Task: estimate the r2SCAN meta-GGA result for Mg₆NiPd₄Pt (I4/mmm, No. 139) (-0.8% uniaxial deformation along [001]).
Answer: mean transverse strain 0.327 %